Simulation summary

| Compound | Space group | Theory | Result |
|---|---|---|---|
| Sc6HfIn | P4/mmm | r²SCAN | average atomic basin volume of scandium from Bader analysis 17.2 Å3; average atomic basin volume of hafnium from Bader analysis 44.7 Å3; average atomic basin volume of indium from Bader analysis 40.9 Å3 |
| Ba2YSnO6 | Fm-3m | r²SCAN | average atomic basin volume of barium from Bader analysis 23.6 Å3; average atomic basin volume of yttrium from Bader analysis 11.7 Å3; average atomic basin volume of tin from Bader analysis 9.5 Å3; average atomic basin volume of oxygen from Bader analysis 14.6 Å3 |
| HfWMn | Imma | r²SCAN | average atomic basin volume of hafnium from Bader analysis 14.4 Å3; average atomic basin volume of tungsten from Bader analysis 20.7 Å3; average atomic basin volume of manganese from Bader analysis 14.3 Å3 |
| Ti4ZnAlC2 | P-6m2 | r²SCAN | average atomic basin volume of titanium from Bader analysis 10.1 Å3; average atomic basin volume of zinc from Bader analysis 21.7 Å3; average atomic basin volume of aluminum from Bader analysis 22.4 Å3; average atomic basin volume of carbon from Bader analysis 13.0 Å3 |
| Sr2YHfO6 | P21/c | r²SCAN | average atomic basin volume of strontium from Bader analysis 16.8 Å3; average atomic basin volume of yttrium from Bader analysis 12.1 Å3; average atomic basin volume of hafnium from Bader analysis 9.9 Å3; average atomic basin volume of oxygen from Bader analysis 15.2 Å3 |
| Ni2RuCu | P4/mmm | r²SCAN | average atomic basin volume of nickel from Bader analysis 10.7 Å3; average atomic basin volume of ruthenium from Bader analysis 13.5 Å3; average atomic basin volume of copper from Bader analysis 11.2 Å3 |
| La2GeTaN5 | Cmc21 | r²SCAN | average atomic basin volume of lanthanum from Bader analysis 17.9 Å3; average atomic basin volume of germanium from Bader analysis 9.0 Å3; average atomic basin volume of tantalum from Bader analysis 10.4 Å3; average atomic basin volume of nitrogen from Bader analysis 13.9 Å3 |
| La2Pd3Al5 | Ibam | r²SCAN | average atomic basin volume of lanthanum from Bader analysis 22.4 Å3; average atomic basin volume of palladium from Bader analysis 28.7 Å3; average atomic basin volume of aluminum from Bader analysis 13.5 Å3 |
| Li2SrNb2O7 | Cmcm | r²SCAN | average atomic basin volume of lithium from Bader analysis 3.1 Å3; average atomic basin volume of strontium from Bader analysis 15.4 Å3; average atomic basin volume of niobium from Bader analysis 8.9 Å3; average atomic basin volume of oxygen from Bader analysis 14.5 Å3 |
| Ba2Mn(PO4)2 | P21/c | r2SCAN+U | average atomic basin volume of barium from Bader analysis 25.1 Å3; average atomic basin volume of manganese from Bader analysis 10.3 Å3; average atomic basin volume of phosphorus from Bader analysis 2.8 Å3; average atomic basin volume of oxygen from Bader analysis 16.1 Å3 |
| Ce5Y3N8 | R-3m | r²SCAN | average atomic basin volume of cerium from Bader analysis 17.8 Å3; average atomic basin volume of yttrium from Bader analysis 13.6 Å3; average atomic basin volume of nitrogen from Bader analysis 15.3 Å3 |
| Ti2Fe2IrPdAl2 | P-4m2 | r²SCAN | average atomic basin volume of titanium from Bader analysis 9.1 Å3; average atomic basin volume of iron from Bader analysis 15.1 Å3; average atomic basin volume of iridium from Bader analysis 25.4 Å3; average atomic basin volume of palladium from Bader analysis 21.6 Å3; average atomic basin volume of aluminum from Bader analysis 6.3 Å3 |